Compound & Symmetry & Functional & Result \\
\hline
SrCaSn2Br8 & P2/m & r2SCAN+rVV10 & field gradient Vzz (Sr) -1.86 ×10²¹ V/m²; field gradient's asymmetry (Sr) 0.77; quadrupole coupling size (Sr) 13.7 MHz; highest NQR line (Sr) 2.17 MHz; field gradient Vzz (Ca) 0.58 ×10²¹ V/m²; field gradient's asymmetry (Ca) 0.74 \\
CoLaC2 & #76 & DFT (r2SCAN) & field gradient Vzz (La) 6.32 ×10²¹ V/m²; field gradient's asymmetry (La) 0.13; quadrupole coupling size (La) 31.5 MHz; highest NQR line (La) 6.73 MHz; field gradient Vzz (Co) -4.78 ×10²¹ V/m²; field gradient's asymmetry (Co) 0.51 \\
RhNiLa & #74 & DFT (r2SCAN) & field gradient Vzz (La) -1.48 ×10²¹ V/m²; field gradient's asymmetry (La) 0.30; quadrupole coupling size (La) 7.38 MHz; highest NQR line (La) 1.57 MHz; field gradient Vzz (Ni) -3.16 ×10²¹ V/m²; field gradient's asymmetry (Ni) 0.84 \\
TiLaAsO & #129 & DFT (r2SCAN) & field gradient Vzz (La) 4.74 ×10²¹ V/m²; field gradient's asymmetry (La) 0.00; quadrupole coupling size (La) 23.6 MHz; highest NQR line (La) 5.06 MHz; field gradient Vzz (Ti) 5.33 ×10²¹ V/m²; field gradient's asymmetry (Ti) 0.00 \\
Sn4Pd3La2Ge & #115 & DFT (r2SCAN) & field gradient Vzz (La) -4.44 ×10²¹ V/m²; field gradient's asymmetry (La) 0.47; quadrupole coupling size (La) 22.1 MHz; highest NQR line (La) 4.63 MHz; field gradient Vzz (Ge) -11.4 ×10²¹ V/m²; field gradient's asymmetry (Ge) 0.00 \\
Au6GeBi2 & P-3m1 & DFT (r2SCAN) & field gradient Vzz (Ge) -4.21 ×10²¹ V/m²; field gradient's asymmetry (Ge) 0.00; quadrupole coupling size (Ge) 19.9 MHz; highest NQR line (Ge) 3.32 MHz; field gradient Vzz (Bi) 5.84 ×10²¹ V/m²; field gradient's asymmetry (Bi) 0.00 \\
LaB2C & #55 & DFT (r2SCAN) & field gradient Vzz (La) -15.2 ×10²¹ V/m²; field gradient's asymmetry (La) 0.54; quadrupole coupling size (La) 75.7 MHz; highest NQR line (La) 15.7 MHz; field gradient Vzz (C) 1.14 ×10²¹ V/m²; field gradient's asymmetry (C) 0.78 \\
In2As & #164 & r2SCAN+rVV10 & field gradient Vzz (In) -3.51 ×10²¹ V/m²; field gradient's asymmetry (In) 0.00; quadrupole coupling size (In) 65.5 MHz; highest NQR line (In) 10.9 MHz; field gradient Vzz (As) 3.35 ×10²¹ V/m²; field gradient's asymmetry (As) 0.00 \\
Zn3Mg & #59 & DFT (r2SCAN) & field gradient Vzz (Mg) 0.32 ×10²¹ V/m²; field gradient's asymmetry (Mg) 0.52; quadrupole coupling size (Mg) 1.55 MHz; highest NQR line (Mg) 0.443 MHz \\
Sr2RbF6 & #69 & DFT (r2SCAN) & field gradient Vzz (Rb) -6.99 ×10²¹ V/m²; field gradient's asymmetry (Rb) 0.31; quadrupole coupling size (Rb) 22.6 MHz; highest NQR line (Rb) 11.5 MHz; field gradient Vzz (Sr) 2.21 ×10²¹ V/m²; field gradient's asymmetry (Sr) 0.97 \\
Ba3Ti3O12B2 & #189 & DFT (r2SCAN) & field gradient Vzz (Ba) 12.5 ×10²¹ V/m²; field gradient's asymmetry (Ba) 0.91; quadrupole coupling size (Ba) 71.4 MHz; highest NQR line (Ba) 40.4 MHz; field gradient Vzz (Ti) -4.97 ×10²¹ V/m²; field gradient's asymmetry (Ti) 0.24 \\
C18H16CdN14O2 & P-1 & r2SCAN+rVV10 & field gradient Vzz (Cd) 9.58 ×10²¹ V/m²; field gradient's asymmetry (Cd) 0.53; field gradient Vzz (O) -12.8 ×10²¹ V/m²; field gradient's asymmetry (O) 0.77; quadrupole coupling size (O) 7.92 MHz; highest NQR line (O) 2.18 MHz \\
Ga3Cu2Sr2 & #12 & DFT (r2SCAN) & field gradient Vzz (Sr) 8.27 ×10²¹ V/m²; field gradient's asymmetry (Sr) 0.91; quadrupole coupling size (Sr) 61.0 MHz; highest NQR line (Sr) 9.45 MHz; field gradient Vzz (Cu) 2.46 ×10²¹ V/m²; field gradient's asymmetry (Cu) 0.16 \\
RbO4 & #64 & DFT (r2SCAN) & field gradient Vzz (Rb) 3.51 ×10²¹ V/m²; field gradient's asymmetry (Rb) 0.06; quadrupole coupling size (Rb) 11.3 MHz; highest NQR line (Rb) 5.67 MHz; field gradient Vzz (O) 18.9 ×10²¹ V/m²; field gradient's asymmetry (O) 0.70 \\
CuNi2(PO4)2 & P-1 & r2SCAN+U & field gradient Vzz (Cu) -11.4 ×10²¹ V/m²; field gradient's asymmetry (Cu) 0.06; quadrupole coupling size (Cu) 60.7 MHz; highest NQR line (Cu) 30.4 MHz; field gradient Vzz (Ni) -3.83 ×10²¹ V/m²; field gradient's asymmetry (Ni) 0.12 \\
Pt2SrSb2 & #129 & DFT (r2SCAN) & field gradient Vzz (Sr) 0.53 ×10²¹ V/m²; field gradient's asymmetry (Sr) 0.00; quadrupole coupling size (Sr) 3.90 MHz; highest NQR line (Sr) 0.650 MHz \\